## monoclinic Cr6Ge4MoV5 (C2)
MACE-MPA-0 (machine-learned potential) results
cell volume V: 411.6 Å³
number of atoms in the cell: 32
volume per atom: 12.86 Å³